{"compound": "TiS", "space_group": "P63/mmc", "method": "DFT-PBEsol", "N(E) within ~0.2 eV of EF [states/eV per atom]": 0.605, "Fermi-surface average of vF [10⁵ m/s]": 2.704}
{"compound": "AgAlS2", "space_group": "P3m1", "method": "r²SCAN+rVV10", "net spin moment [μB/atom]": 0.00}